{"formula": "Zn2Pd2MgBa", "sg": "P-3m1", "case": "(11-20) plane strained biaxially by +1%", "xc": "r²SCAN", "lowest zone-centre optic mode frequency (negative when imaginary) [cm^-1]": 57.31}
{"formula": "Al3V2", "sg": "C2/m", "xc": "r²SCAN", "lowest zone-centre optic mode frequency (negative when imaginary) [cm^-1]": 200.5}